{"compound": "Ti5Fe6Al", "space_group": "Immm", "method": "DFT (r2SCAN)", "principal EFG component Vzz at the Al site [×10²¹ V/m²]": -0.18, "EFG asymmetry (Al)": 0.18, "magnitude of the Al quadrupole coupling constant [MHz]": 0.645, "frequency of the uppermost Al NQR line [MHz]": 0.192}
{"compound": "Y2Ag3SnSe6", "space_group": "C2/m", "method": "DFT (r2SCAN)", "principal EFG component Vzz at the Y site [×10²¹ V/m²]": 1.65, "EFG asymmetry (Y)": 0.08, "principal EFG component Vzz at the Sn site [×10²¹ V/m²]": 0.94, "EFG asymmetry (Sn)": 0.19}
{"compound": "SnBaOTe", "space_group": "Pnma", "method": "r2SCAN+rVV10", "principal EFG component Vzz at the Ba site [×10²¹ V/m²]": 6.97, "EFG asymmetry (Ba)": 0.84, "magnitude of the Ba quadrupole coupling constant [MHz]": 39.8, "frequency of the uppermost Ba NQR line [MHz]": 22.1, "principal EFG component Vzz at the Sn site [×10²¹ V/m²]": -29.3, "EFG asymmetry (Sn)": 0.04}
{"compound": "Au₆Ag₂Pt", "space_group": "C2/m", "method": "DFT (r2SCAN)", "principal EFG component Vzz at the Ag site [×10²¹ V/m²]": -2.42, "EFG asymmetry (Ag)": 0.42}
{"compound": "RaGeO3", "space_group": "P212121", "method": "DFT (r2SCAN)", "principal EFG component Vzz at the Ra site [×10²¹ V/m²]": 20.8, "EFG asymmetry (Ra)": 0.92, "principal EFG component Vzz at the Ge site [×10²¹ V/m²]": -11.6, "EFG asymmetry (Ge)": 0.81, "magnitude of the Ge quadrupole coupling constant [MHz]": 54.8, "frequency of the uppermost Ge NQR line [MHz]": 8.62}
{"compound": "Cu₂Br₁₃", "space_group": "P1̄", "method": "r2SCAN+rVV10", "principal EFG component Vzz at the Cu site [×10²¹ V/m²]": -5.76, "EFG asymmetry (Cu)": 0.04, "magnitude of the Cu quadrupole coupling constant [MHz]": 30.6, "frequency of the uppermost Cu NQR line [MHz]": 15.3}
{"compound": "CeS₂H₂Br", "space_group": "P2₁/m", "method": "DFT (r2SCAN)", "principal EFG component Vzz at the Br site [×10²¹ V/m²]": -6.85, "EFG asymmetry (Br)": 0.82, "magnitude of the Br quadrupole coupling constant [MHz]": 51.1, "frequency of the uppermost Br NQR line [MHz]": 28.3}
{"compound": "Sr2HoReO6", "space_group": "Fm-3m", "method": "DFT (r2SCAN)", "principal EFG component Vzz at the Sr site [×10²¹ V/m²]": 0.02, "principal EFG component Vzz at the O site [×10²¹ V/m²]": 1.22, "EFG asymmetry (O)": 0.00, "magnitude of the O quadrupole coupling constant [MHz]": 0.752, "frequency of the uppermost O NQR line [MHz]": 0.226}
{"compound": "CaAu2Si2", "space_group": "P4/nmm", "method": "DFT (r2SCAN)", "principal EFG component Vzz at the Ca site [×10²¹ V/m²]": 1.00, "EFG asymmetry (Ca)": 0.00, "magnitude of the Ca quadrupole coupling constant [MHz]": 0.984, "frequency of the uppermost Ca NQR line [MHz]": 0.211}
{"compound": "SbTe₅", "space_group": "P2/m", "method": "r2SCAN+rVV10", "principal EFG component Vzz at the Sb site [×10²¹ V/m²]": 6.95, "EFG asymmetry (Sb)": 0.58, "magnitude of the Sb quadrupole coupling constant [MHz]": 91.3, "frequency of the uppermost Sb NQR line [MHz]": 25.9}
{"compound": "ThKSb₂Se₆", "space_group": "P2₁/c", "method": "r2SCAN+rVV10", "principal EFG component Vzz at the K site [×10²¹ V/m²]": 1.07, "EFG asymmetry (K)": 0.31, "magnitude of the K quadrupole coupling constant [MHz]": 1.55, "frequency of the uppermost K NQR line [MHz]": 0.790, "principal EFG component Vzz at the Th site [×10²¹ V/m²]": -10.6, "EFG asymmetry (Th)": 0.65}
{"compound": "Co5Ga2As", "space_group": "Pbam", "method": "DFT (r2SCAN)", "principal EFG component Vzz at the Ga site [×10²¹ V/m²]": 4.67, "EFG asymmetry (Ga)": 0.10, "magnitude of the Ga quadrupole coupling constant [MHz]": 19.3, "frequency of the uppermost Ga NQR line [MHz]": 9.66, "principal EFG component Vzz at the As site [×10²¹ V/m²]": 10.4, "EFG asymmetry (As)": 0.46}